| Crystal | Symmetry | Case | Method | Remark | Result | expt. |
|---|---|---|---|---|---|---|
| Ba3Sc(CO3)F7 | Cmcm, no. 63 | magnesium substitutional on scandium, growth conditions most conducive to defect formation | r²SCAN with HSE06 band edges | - | formation energy (charge 0, Fermi level at VBM) 1.54 eV; formation energy (charge -1, Fermi level at VBM) 2.96 eV | - |
| germanium(IV) oxide (GeO2) | Pna2_1, no. 33 | - | DFT (r2SCAN) | - | powder d_eff 1.10 pm/V; maximum SHG coefficient d for parallel pump and harmonic polarizations 2.09 pm/V; Miller's rule coefficient Δ 0.228 pm/V | - |
| Ba2GdInSe5 | Cmc2_1, no. 36 | - | r²SCAN+rVV10 | - | b-axis hole effective mass 0.47 m₀; hole effective mass along a 2.5 m₀; m_h* (∥ c) 2.7 m₀ | - |
| cubic CaSe (100) covered by orthorhombic SrSnO3 (010) | - | - | r²SCAN+rVV10 with HSE06 band edges | - | valence band discontinuity ΔE_v (positive if higher in SrSnO3) -2.70 eV; conduction band discontinuity ΔE_c (positive if higher in SrSnO3) -1.98 eV | - |
| Sc2Pt9Sb | P4/mmm, no. 123 | - | DFT (r2SCAN) | - | nearest-neighbour Sc–Pt distance 2.79 angstrom; first-neighbor distance r(Pt–Pt) 2.81 angstrom; nearest-neighbour Pt–Sb distance 2.82 angstrom | - |
| sodium monouranate (Na2UO4) | C2/m, no. 12 | - | r²SCAN+rVV10 | - | theoretical density 5.22 g/cm^3; cohesive energy 5.57 eV atom⁻¹ | Na2UO4 (orthorhombic, Fmmm): density = 5.51 g/cm³ |
| Gd(HF)(BF4)2F | P2_1/m, no. 11 | - | DFT (r2SCAN) | - | second-order elastic constant C46 9.7 GPa | - |
| Y5Ir4Au | P4/mmm, no. 123 | - | DFT (r2SCAN) | - | plasma energy 4.22 eV; Fermi velocity v_F (rms) 7.18 ×10⁵ m/s; resistivity–mean free path product (ρλ) 20.8 ×10⁻¹⁶ Ω m²; lowest free-carrier plasma energy 4.11 eV; largest principal value of ω_p 4.42 eV; resistivity–mean free path product along the best axis 20.3 ×10⁻¹⁶ Ω m² | - |
| BaVSi2O7 | I4/m | - | r²SCAN+U | - | magnetic moment 0.0 Bohr magnetons per atom | - |
| HfCuGe2 | P4/nmm, no. 129 | - | DFT (r2SCAN) | - | hyperbolic window width ΔE 0.00 eV; C* value in CIELAB colour space 7; lightness L* 79; a* (redness/greenness) -3; CIE 1976 colour parameter b* 6; minimum plasma frequency over polarization directions 3.78 eV | - |
| Tl3Nd2DySe6 | C2/m, no. 12 | - | r²SCAN+rVV10 | 4f levels left out | theoretical bandgap energy 1.4 eV | - |
| YBiNi2O6 | R3 | - | r²SCAN+U | - | nearest-neighbour Ni–O distance 2.03 angstrom; nearest-neighbour Bi–O distance 2.11 angstrom; nearest-neighbour Y–O distance 2.20 angstrom | - |
| KV2Br6 | C2/m, no. 12 | - | r²SCAN+U+rVV10 | - | K-site V_zz -0.90 ×10²¹ V/m²; electric field gradient asymmetry η at the potassium nucleus 0.16; abs(C_Q) for K 1.31 MHz; highest zero-field quadrupole resonance frequency of the K nuclei 0.658 MHz; V-site V_zz 3.25 ×10²¹ V/m²; electric field gradient asymmetry η at the vanadium nucleus 0.06 | - |
| Ti4FeRh | P4/mmm | - | DFT (r2SCAN) | - | Fe magnetic moment 0.77 Bohr magnetons | - |
| bismuth selenide iodide (BiSeI) | Pnma, no. 62 | - | HSE06, corrected for spin-orbit coupling | it relaxed far from the starting structure | theoretical bandgap energy 1.3 eV | optical gap = 1.3 eV (light polarised E parallel to c) |
| Ni3OF5 | Amm2, no. 38 | - | r²SCAN+U | - | Curie-Weiss temperature θ_CW 132 K | - |